At the r2SCAN+rVV10 level, the potassium thallium silver chloride KTlAgCl3 (space group #11) shows a valence-band separation E_v1 − E_v2 of 0.14 eV.
According to r2SCAN+rVV10, the lithium lead yttrium selenide LiPb2YSe4 (space group #10) has a valence-band separation E_v1 − E_v2 of 0.96 eV.
At the r2SCAN level, ZnB9N (space group #166) shows a valence-band separation E_v1 − E_v2 of 1.02 eV.
According to r2SCAN, CdZnGe2As4 (space group I-4) has a valence-band separation E_v1 − E_v2 of 0.00 eV.